Calculated properties

Ba3CaPu2O9 in P-3m1
functional: r²SCAN
electron mass (in the ab plane): 19 m_e

ZnMo2O4 in P1
functional: r²SCAN+U
electron mass (at 14° from [1−10]): 0.48 m_e
electron mass (at 23° from [11−1]): 0.49 m_e
electron mass (at 6° from [111]): 0.52 m_e

Fr2SrTa2O7 in I4/mmm
functional: r²SCAN
electron mass (in the ab plane): 0.32 m_e

C7H7NO in P21/c
functional: r²SCAN+rVV10
electron mass (at 11° from a): 2.4 m_e
electron mass (along b): 3.9 m_e
electron mass (at 11° from the normal to the ab plane): 7.7 m_e

Rb3Na2AuSb2 in R-3m
functional: r²SCAN+rVV10
electron mass (in the ab plane): 0.29 m_e
electron mass (along c): 0.15 m_e

Na2CePuS4 in P2/m
functional: r²SCAN
electron mass (at 11° from c): 13 m_e
electron mass (along b): 16 m_e
electron mass (at 11° from the normal to the bc plane): 34 m_e

CsCrNpS4 in P-1
functional: r²SCAN+rVV10
electron mass (at 16° from [110]): 0.84 m_e
electron mass (at 14° from [1−10]): 1.0 m_e
electron mass (at 5° from the normal to the ab plane): 5.0 m_e

2H-LiNbSe2
functional: r²SCAN
electron mass (in the ab plane): 0.70 m_e
electron mass (along c): 0.47 m_e